Crystal	Space group	Method	n_⊥c (λ = 589 nm)	Refractive index n_c at 589 nm
AgZnInF6	P-31c	r2SCAN shifted to the HSE06 gap	1.54	1.52